Simulation summary

When Fe2Ca3O5F2 [I4/mmm, #139] is calculated with HSE06 hybrid DFT (remark: another spin order may be lower), the magnetic moment per formula unit is 9.99 μB.
When Mn3K2F12 [R3m, #160] is calculated with r2SCAN+U (remark: the magnetic order is undecided), the magnetic moment is 5.00 μB/formula unit.